Crystal & Space group & Method & Incompressibility [GPa] \\
\hline
Zr$_3$NbC$_4$ & #221 & DFT-r2SCAN & 250 \\